Compound, Space group, System, Theory, Remark, Result
chalcopyrite BeGeN2, -, Mn_Ge defect, r2SCAN with HSE06 band edges, -, (+/0) defect level above the top of the valence band 2.02 eV; (+/0) defect level below the bottom of the conduction band 2.44 eV; (0/-) defect level above the top of the valence band 2.47 eV; (0/-) defect level below the bottom of the conduction band 1.99 eV; (-/2-) defect level above the top of the valence band 3.26 eV; (-/2-) defect level below the bottom of the conduction band 1.20 eV
Ca2ZnN2, I4/mmm, H_i defect, DD-RSH-CAM, -, (+/-) defect level above the top of the valence band 1.54 eV; (+/-) defect level below the bottom of the conduction band 0.56 eV
wurtzite MgTe, P63mc, F_Te defect, DD-RSH-CAM, -, (+/-) defect level above the top of the valence band 2.96 eV; (+/-) defect level below the bottom of the conduction band 1.12 eV
4H-SiC, -, Si_C–O_i, HSE, -, (2+/0) defect level above the top of the valence band 1.37 eV; (2+/0) defect level below the bottom of the conduction band 1.77 eV; (0/2-) defect level above the top of the valence band 2.77 eV; (0/2-) defect level below the bottom of the conduction band 0.37 eV
grossular (Ca3Al2Si3O12), -, V_Ca defect, r2SCAN with HSE06 band edges, further charges may be stable, (-/2-) defect level above the top of the valence band 2.47 eV; (-/2-) defect level below the bottom of the conduction band 4.59 eV
ordered In0.75Al0.25Sb, P-43m, Sb_Al defect, r2SCAN+rVV10 with HSE06 band edges, -, (2+/+) defect level above the top of the valence band 0.29 eV; (2+/+) defect level below the bottom of the conduction band 0.55 eV; (+/0) defect level above the top of the valence band 0.66 eV; (+/0) defect level below the bottom of the conduction band 0.18 eV
wurtzite BeO, P63mc, B_Be–V_Be, HSE, -, (-/3-) defect level above the top of the valence band 8.34 eV; (-/3-) defect level below the bottom of the conduction band 1.24 eV
CdAlSbS, R3m, F_S defect, HSE, further charges may be stable, (+/-) defect level above the top of the valence band 0.99 eV; (+/-) defect level below the bottom of the conduction band 0.05 eV
stannite-type CuZn2InS4, -, Al_Zn defect, HSE, -, (+/0) defect level above the top of the valence band 2.01 eV; (+/0) defect level below the bottom of the conduction band 0.03 eV
TlBiS2, R-3m, Bi_Tl defect, HSE, -, (2+/+) defect level above the top of the valence band 0.83 eV; (2+/+) defect level below the bottom of the conduction band 0.00 eV; (+/0) defect level above the top of the valence band 0.83 eV; (+/0) defect level below the bottom of the conduction band 0.00 eV
Ca2Hf7O16, R-3, Ca vacancy, HSE, -, (2+/+) defect level above the top of the valence band 0.57 eV; (2+/+) defect level below the bottom of the conduction band 5.41 eV
YCuW2O8, P-1, Co on Cu's site, r2SCAN with HSE06 band edges, further charges may be stable, (+/0) defect level above the top of the valence band 1.46 eV; (+/0) defect level below the bottom of the conduction band 0.91 eV
AuInS, P21/c, V_S defect, DD-RSH-CAM, further charges may be stable, (2+/0) defect level above the top of the valence band 0.61 eV; (2+/0) defect level below the bottom of the conduction band 0.69 eV
ordered Mg0.125Cd0.875O, P3m1, "F_O defect, Wyckoff position 1b at (1/3, 2/3, 0.89)", r2SCAN with HSE06 band edges, "further charges may be stable; Its formation energy is below zero at every Fermi level, so either the crystal takes up this defect in bulk, or a competing phase that would limit it isn't listed", (+/0) defect level above the top of the valence band 1.44 eV; (+/0) defect level below the bottom of the conduction band 0.02 eV
AgSnO(AsO4), C2/c, Sr_Ag defect, HSE, -, (+/0) defect level above the top of the valence band 2.25 eV; (+/0) defect level below the bottom of the conduction band 0.04 eV
α-quartz SiO2, P3221, Al on Si's site next to interstitial Cu, HSE, the host may rearrange around Al_Si–Cu_i(-2), (0/2-) defect level above the top of the valence band 6.79 eV; (0/2-) defect level below the bottom of the conduction band 0.99 eV